Simulation summary

r2SCAN+rVV10 predicts that P63/mmc V2GaC(10-10) on F-43m ScNiSb(110) has a shortest distance across the interface of 2.39 Å and an interface dipole of 0.44 eV.